Computed values

compound	method	remark	inverse interface capacitance 1/Ci (ions relaxed) [m²/F]	EOT increase with ions allowed to relax [angstrom]
Ta₂O₅(100) on Pd(111)	r2SCAN+rVV10	an idealized interface; this method failed its lab check	-0.7	-0.2